DFT results

[r²SCAN+rVV10] CdTl4I6 (space group P4/mnc): rms vibrational amplitude of thallium along a single axis at T = 0 K = 0.050 Å, rms vibrational amplitude of cadmium along a single axis at T = 0 K = 0.052 Å, rms vibrational amplitude of iodine along a single axis at T = 0 K = 0.048 Å
[DFT (r2SCAN)] Hg6S5Se (space group Pmm2): lowest q = 0 optical phonon frequency ν_opt (minus sign if imaginary) = 16.51 cm-1
[DFT (r2SCAN)] Cu5Pt5La2 (space group Pmmm): unscreened Drude ħω_p = 4.17 eV, lowest principal unscreened plasma frequency = 3.42 eV, localised surface plasmon Q factor (−ε_1/ε_2) for 633 nm light = 0.18, solar energy absorption of an opaque layer = 40 %, VLT (10 nm film) = 21 %, width of the energy range where the principal components of Re ε differ in sign = 0.00 eV
[DFT-PBEsol] MgCd2BeSSe3 (space group Pm) (remark: doubtful): average electronic part of the relative permittivity = 6.409, orientationally averaged refractive index in the long-wavelength limit = 2.532
[DFT (r2SCAN)] Rh2LaCa3 (space group C2/m): CIELAB lightness L* = 75, CIE 1976 a* coordinate = 3, CIE b* = 1, CIELAB chroma = 3
[r²SCANh] In2Si2O7 (space group Pnma): computed band gap E_g = 4.0 eV
[GW (G0W0 from PBEsol)] NbLi3O4 (space group I4/mmm): computed band gap E_g = 2.8 eV
[SCAN0] Na2SiS3 (space group Cmc2_1): computed minimum vertical band gap = 5.290 eV
[r²SCAN + SOC] CdMgS2 (space group R3m), hole transport: peak τ-scaled power factor σS²/τ at 300 K = 14 ×10¹⁰ W/(m K² s), peak τ-scaled power factor σS²/τ at 600 K = 32 ×10¹⁰ W/(m K² s), peak τ-scaled power factor σS²/τ at 900 K = 54 ×10¹⁰ W/(m K² s)
[r²SCAN shifted to the HSE06 gap] BaEu2ZnO5 (space group Pnma): n_∞ = 2.07, ε_∞ = 4.30, refractive index at 589 nm = 2.17, double refraction at long wavelengths = 0.050, Δn(589 nm) = 0.071, reciprocal dispersive power = 10
[r²SCAN+rVV10] AuZnKTe2 (space group Cmme): ⟨q_Bader⟩(K) = 0.84 e, ⟨q_Bader⟩(Zn) = 0.59 e, ⟨q_Bader⟩(Au) = -0.24 e, ⟨q_Bader⟩(Te) = -0.59 e
[DFT (r2SCAN)] parkerite-type Bi2Rh3Se2: C46 = -3.1 GPa